Computed values

Lu5In3 in P63/mcm / DFT-r2SCAN / DOS(E_F): 1.02 per eV per atom
Fe₂CaB₆ in Immm / DFT-r2SCAN / DOS(E_F): 0.17 per eV per atom